Sr<sub>5</sub>As<sub>3</sub>F [I4/mcm]
functional: r²SCAN+rVV10
distance to the convex hull: 0.0 meV atom⁻¹
cohesive energy E<sub>c</sub>: 4.05 eV atom⁻¹
mass per unit volume: 4.45 g/cm^3

Rb<sub>3</sub>LaBi<sub>2</sub>S<sub>6</sub> [C2/m]
functional: r²SCAN+rVV10
distance to the convex hull: 0.0 meV atom⁻¹
cohesive energy E<sub>c</sub>: 3.88 eV atom⁻¹
mass per unit volume: 4.80 g/cm^3
ΔH<sub>f</sub> (incl. SOC): -1.297 eV atom⁻¹

Ba2HoTaO6 [I4/m]
functional: r²SCAN
remark: 4f levels left out
distance to the convex hull: 0.0 meV atom⁻¹
mass per unit volume: 7.94 g/cm^3
ΔH<sub>f</sub> (incl. SOC): -3.486 eV atom⁻¹

Na<sub>2</sub>Hg(HF<sub>2</sub>)F<sub>4</sub> [Pnnm]
functional: r²SCAN
distance to the convex hull: 40 meV atom⁻¹
cohesive energy E<sub>c</sub>: 3.08 eV atom⁻¹
mass per unit volume: 4.53 g/cm^3
ΔH<sub>f</sub> (incl. SOC): -2.065 eV atom⁻¹

CrVWO<sub>6</sub> [P-31c]
functional: r²SCAN+U
distance to the convex hull: 66 meV atom⁻¹
mass per unit volume: 6.74 g/cm^3

Tb(CH3ON)2(HCO2)3 [C2]
functional: r²SCAN
remark: 4f levels left out
distance to the convex hull: 122 meV atom⁻¹
mass per unit volume: 2.57 g/cm^3

Rb<sub>2</sub>SrPu<sub>2</sub>O<sub>7</sub> [I4/mmm]
functional: r²SCAN
distance to the convex hull: 25 meV atom⁻¹
cohesive energy E<sub>c</sub>: 5.28 eV atom⁻¹
mass per unit volume: 6.81 g/cm^3

V<sub>7</sub>S<sub>8</sub> [P3<sub>1</sub>21]
functional: r²SCAN
distance to the convex hull: 9 meV atom⁻¹
cohesive energy E<sub>c</sub>: 5.06 eV atom⁻¹
mass per unit volume: 4.19 g/cm^3
experimental value: density 4.545 g/cm³ (eliopoulosite, single crystal, from X-ray cell and empirical formula with minor Ni, Fe, Co, Mo, X-ray density)

Cs3U2NpS9 [P-3m1]
functional: r²SCAN+rVV10
distance to the convex hull: 0.0 meV atom⁻¹
cohesive energy E<sub>c</sub>: 4.77 eV atom⁻¹
mass per unit volume: 5.44 g/cm^3
ΔH<sub>f</sub> (incl. SOC): -1.649 eV atom⁻¹

Lu<sub>4</sub>O<sub>4</sub>Se<sub>3</sub> [Amm2]
functional: r²SCAN
distance to the convex hull: 27 meV atom⁻¹
cohesive energy E<sub>c</sub>: 6.32 eV atom⁻¹
mass per unit volume: 8.89 g/cm^3

K2ThI2Br4 [I4/mmm]
functional: r²SCAN+rVV10
distance to the convex hull: 55 meV atom⁻¹
cohesive energy E<sub>c</sub>: 3.69 eV atom⁻¹
mass per unit volume: 4.15 g/cm^3
ΔH<sub>f</sub> (incl. SOC): -1.791 eV atom⁻¹

(H<sub>3</sub>O)BePO<sub>4</sub> [Pna2<sub>1</sub>]
functional: r²SCAN
distance to the convex hull: 12 meV atom⁻¹
cohesive energy E<sub>c</sub>: 4.76 eV atom⁻¹
mass per unit volume: 2.35 g/cm^3

Li<sub>4</sub>ScUO<sub>6</sub> [C2]
functional: r²SCAN+U
distance to the convex hull: 48 meV atom⁻¹
mass per unit volume: 5.28 g/cm^3

MgSnVCl6 [P-31c]
functional: r²SCAN+U
distance to the convex hull: 32 meV atom⁻¹
mass per unit volume: 3.05 g/cm^3
ΔH<sub>f</sub> (incl. SOC): -1.599 eV atom⁻¹

ordered Cs<sub>0.2</sub>K<sub>0.8</sub>I [Immm]
functional: r²SCAN+rVV10
distance to the convex hull: 21 meV atom⁻¹
cohesive energy E<sub>c</sub>: 2.87 eV atom⁻¹
mass per unit volume: 3.35 g/cm^3
ΔH<sub>f</sub> (incl. SOC): -1.680 eV atom⁻¹

BaY<sub>4</sub>Si<sub>5</sub>O<sub>17</sub> [P2<sub>1</sub>/m]
functional: r²SCAN
distance to the convex hull: 0.0 meV atom⁻¹
cohesive energy E<sub>c</sub>: 6.81 eV atom⁻¹
mass per unit volume: 4.16 g/cm^3